First-principles data

CsRbSn$_2$O$_3$ (R$\bar{3}$m) / r2SCAN+rVV10 / unit-cell volume (hexagonal axes, Z = 3) 509.0 Å³ / volume per atom 24.24 Å³
Th$_3$ZrO$_8$ (R$\bar{3}$m) / r2SCAN meta-GGA / cell volume V (hexagonal axes, Z = 3) 495.4 Å³ / volume per atom 13.76 Å³